NaYCd2O4 in #139 | r²SCAN with spin–orbit coupling | valence-band spin-splitting energy 0.00 meV | α (VB spin splitting) 0.00 eV Å | magnitude of the conduction-band spin splitting 0.00 meV | linear spin-splitting coefficient of the conduction band 0.00 eV Å
CsK2TaO4 in I-42m | r²SCAN with spin–orbit coupling | valence-band spin-splitting energy 0.00 meV | magnitude of the conduction-band spin splitting 0.00 meV
Ca2ZnCrN4 in Pmn21 | r²SCAN with spin–orbit coupling | valence-band spin-splitting energy 0.00 meV | magnitude of the conduction-band spin splitting 0.00 meV
C12H6F2N2O4Zn in #43 | r²SCAN with spin–orbit coupling | valence-band spin-splitting energy 0.00 meV | magnitude of the conduction-band spin splitting 0.00 meV
quartz-type germanium dioxide | r²SCAN with spin–orbit coupling | valence-band spin-splitting energy 0.00 meV | magnitude of the conduction-band spin splitting 0.00 meV
C8H18O4S4 in #15 | r²SCAN with spin–orbit coupling | valence-band spin-splitting energy 0.00 meV | α (VB spin splitting) 0.00 eV Å | magnitude of the conduction-band spin splitting 0.00 meV | linear spin-splitting coefficient of the conduction band 0.00 eV Å
RbHgAuSe2 in #13 | r²SCAN with spin–orbit coupling | valence-band spin-splitting energy 0.00 meV | α (VB spin splitting) 0.00 eV Å | magnitude of the conduction-band spin splitting 0.00 meV | linear spin-splitting coefficient of the conduction band 0.00 eV Å
RaPdO3 in P63/mmc | r²SCAN with spin–orbit coupling | valence-band spin-splitting energy 0.00 meV | α (VB spin splitting) 0.00 eV Å | magnitude of the conduction-band spin splitting 0.00 meV | linear spin-splitting coefficient of the conduction band 0.00 eV Å
NbI2F2 in #71 | r²SCAN with spin–orbit coupling | valence-band spin-splitting energy 0.00 meV | α (VB spin splitting) 0.00 eV Å | magnitude of the conduction-band spin splitting 0.00 meV | linear spin-splitting coefficient of the conduction band 0.00 eV Å
Hg2Ge2AsP3 in C2 | r²SCAN with spin–orbit coupling | valence-band spin-splitting energy 10 meV | α (VB spin splitting) 2.1 eV Å | magnitude of the conduction-band spin splitting 11 meV | linear spin-splitting coefficient of the conduction band 2.1 eV Å
C9H21P in #2 | r²SCAN with spin–orbit coupling | valence-band spin-splitting energy 0.00 meV | α (VB spin splitting) 0.00 eV Å | magnitude of the conduction-band spin splitting 0.00 meV | linear spin-splitting coefficient of the conduction band 0.00 eV Å
C19H13ClO in #7 | r²SCAN with spin–orbit coupling | valence-band spin-splitting energy 0.00 meV | magnitude of the conduction-band spin splitting 0.00 meV
Tl4Ca3F10 in #139 | r²SCAN with spin–orbit coupling | valence-band spin-splitting energy 0.00 meV | α (VB spin splitting) 0.00 eV Å | magnitude of the conduction-band spin splitting 0.00 meV | linear spin-splitting coefficient of the conduction band 0.00 eV Å
C18H48Ge4Si in #146 | r²SCAN with spin–orbit coupling | valence-band spin-splitting energy 45 meV | magnitude of the conduction-band spin splitting 0.00 meV
C8H19AlCl2N2 in P21 | r²SCAN with spin–orbit coupling | valence-band spin-splitting energy 0.00 meV | magnitude of the conduction-band spin splitting 0.00 meV
C4H16Cl6N2Sn in #58 | r²SCAN with spin–orbit coupling | valence-band spin-splitting energy 0.00 meV | α (VB spin splitting) 0.00 eV Å | magnitude of the conduction-band spin splitting 0.00 meV | linear spin-splitting coefficient of the conduction band 0.00 eV Å
Na5AlO4 in Pmmn | r²SCAN with spin–orbit coupling | valence-band spin-splitting energy 0.00 meV | α (VB spin splitting) 0.00 eV Å | magnitude of the conduction-band spin splitting 0.00 meV | linear spin-splitting coefficient of the conduction band 0.00 eV Å
C14H26Cl4Hg2N2O4P2S2 in #2 | r²SCAN with spin–orbit coupling | valence-band spin-splitting energy 0.00 meV | α (VB spin splitting) 0.00 eV Å | magnitude of the conduction-band spin splitting 0.00 meV | linear spin-splitting coefficient of the conduction band 0.00 eV Å
C20H24As2Cl2O4S4 in #2 | r²SCAN with spin–orbit coupling | valence-band spin-splitting energy 0.00 meV | α (VB spin splitting) 0.00 eV Å | magnitude of the conduction-band spin splitting 0.00 meV | linear spin-splitting coefficient of the conduction band 0.00 eV Å
Li6MgH8 in #225 | r²SCAN with spin–orbit coupling | valence-band spin-splitting energy 0.00 meV | α (VB spin splitting) 0.00 eV Å | CB split-off energy 0.002 eV | magnitude of the conduction-band spin splitting 0.00 meV | linear spin-splitting coefficient of the conduction band 0.00 eV Å
Tl2PaTaO6 in #225 | r²SCAN with spin–orbit coupling | valence-band spin-splitting energy 0.00 meV | α (VB spin splitting) 0.00 eV Å | magnitude of the conduction-band spin splitting 0.00 meV | linear spin-splitting coefficient of the conduction band 0.00 eV Å
Na2HgI4 in Fd-3m | r²SCAN with spin–orbit coupling | valence-band spin-splitting energy 0.00 meV | α (VB spin splitting) 0.00 eV Å | magnitude of the conduction-band spin splitting 0.00 meV | linear spin-splitting coefficient of the conduction band 0.00 eV Å
C7H9N2NaO6 in P-1 | r²SCAN with spin–orbit coupling | valence-band spin-splitting energy 0.00 meV | α (VB spin splitting) 0.00 eV Å | magnitude of the conduction-band spin splitting 0.00 meV | linear spin-splitting coefficient of the conduction band 0.00 eV Å
RhPCl2 in P3m1 | r²SCAN with spin–orbit coupling | valence-band spin-splitting energy 44 meV | magnitude of the conduction-band spin splitting 26 meV
sulfur in #20 | r²SCAN with spin–orbit coupling | valence-band spin-splitting energy 1 meV | magnitude of the conduction-band spin splitting 5 meV
C5H7BClNO2 in #7 | r²SCAN with spin–orbit coupling | valence-band spin-splitting energy 7 meV | magnitude of the conduction-band spin splitting 0.00 meV
AgGeF5 in #15 | r²SCAN with spin–orbit coupling | valence-band spin-splitting energy 0.00 meV | α (VB spin splitting) 0.00 eV Å | magnitude of the conduction-band spin splitting 0.00 meV | linear spin-splitting coefficient of the conduction band 0.00 eV Å
magnesium iron hydride in #225 | r²SCAN with spin–orbit coupling | valence-band spin-splitting energy 0.00 meV | α (VB spin splitting) 0.00 eV Å | magnitude of the conduction-band spin splitting 0.00 meV | linear spin-splitting coefficient of the conduction band 0.00 eV Å
RaCl4 in C2/m | r²SCAN with spin–orbit coupling | valence-band spin-splitting energy 0.00 meV | α (VB spin splitting) 0.00 eV Å | magnitude of the conduction-band spin splitting 0.00 meV | linear spin-splitting coefficient of the conduction band 0.00 eV Å
Cs2NaRhCl6 in #225 | r²SCAN with spin–orbit coupling | valence-band spin-splitting energy 0.00 meV | α (VB spin splitting) 0.00 eV Å | magnitude of the conduction-band spin splitting 0.00 meV | linear spin-splitting coefficient of the conduction band 0.00 eV Å
K2AgAcF8 in #2 | r²SCAN with spin–orbit coupling | valence-band spin-splitting energy 0.00 meV | α (VB spin splitting) 0.00 eV Å | magnitude of the conduction-band spin splitting 0.00 meV | linear spin-splitting coefficient of the conduction band 0.00 eV Å
Sn4SiTe6 in #9 | r²SCAN with spin–orbit coupling | valence-band spin-splitting energy 77 meV | magnitude of the conduction-band spin splitting 100 meV